At the vdW-DF3-opt2 level, spodumene (AlLiSi2O6) shows a C33 of 266 GPa, a C44 of 96.0 GPa and a C66 of 79.8 GPa. According to r2SCAN+U shifted to the HSE06 gap, MgCr3S6O24 in R3, rhombohedral has a n_⊥c (λ = 589 nm) of 2.03 and a n_c(589 nm) of 1.34. According to r2SCAN with HSE06 band edges, a Si-on-Ga substitution in indium gallium zinc oxide (ZnInGaO4) in Cmcm, orthorhombic has an ε(+/0) − E_v of 2.72 eV and an E_c − ε(+/0) of 0.02 eV. According to r2SCAN+U, AlFe2Ba2F11 in P32, trigonal has an in-plane electron effective mass m*_ab of 26 m0 and a m_e* along c of 43 m0. According to DFT-r2SCAN, RuNiSrB2 in I-4m2, tetragonal has an absorption cross section per particle volume (C_abs/V) for a small sphere immersed in water, 400 to 700 nm of 17 μm²/μm³ and an absorption cross section per particle volume (C_abs/V) for a small sphere immersed in water, 700 to 1350 nm of 6.4 μm²/μm³. At the DFT-r2SCAN level, InPt4Sc3 in Pmma, orthorhombic shows an atomic volume of 18 A^3/atom. At the DD-RSH-CAM level, an O vacancy in SnTiCa2Si2O10 in P-1, triclinic (2i site at (0.27, 0.39, 0.6)) (remark: further charges may be stable) shows an ε(2+/0) − E_v of 4.92 eV and an E_c − ε(2+/0) of 2.17 eV. At the r2SCAN+rVV10 level, cubic NaCl (100) on a cubic SrN2O6 (100) substrate shows a work of separation W_sep of 0.184 J/m², a shortest interatomic distance across the interface of 2.57 Å and a dipole-induced potential shift at the interface of 0.210 eV. At the DFT-r2SCAN level, CaYZn2Al2 in P-3m1 shows a (ρλ)_max (worst transport axis) of 18.4 ×10⁻¹⁶ Ω m². According to rev-vdW-DF2, Bi6Se4S2Te3 in C2/m, monoclinic has an electron effective mass m* of 0.13 m0. At the r2SCAN and r2SCAN+rVV10 level, Cs2Zn3S4 in Ibam shows a static dielectric constant κ of 9. According to r2SCAN+rVV10, hexagonal Hf5Si3 (10-10) on a fcc Cu (110) substrate, fit 3 has a work of separation W_sep of 3.57 J/m², a shortest interatomic distance across the interface of 2.49 Å and a work function of the film minus that of the substrate of -0.442 eV. At the DD-r2SCANH with spin-orbit coupling level, Li2BaSiTe4 in I-42m shows a computed band gap of 1.8 eV. At the DFT-r2SCAN level, ordered YSe0.25S0.75 in P63/mmc, hexagonal shows a (ρλ)_max (worst transport axis) of 58.4 ×10⁻¹⁶ Ω m². According to rVV10, a sheet of Bi2PoSe2 in R3m (3 layers) has a cleavage energy E_cl of 0.6 J/m². According to r2SCAN+rVV10, Ca4Sr2Sb3F2 in I4/mmm, tetragonal has a real part ε_1 of the complex permittivity for 633 nm light of 6.5 and an ε″(633 nm) of 1.2.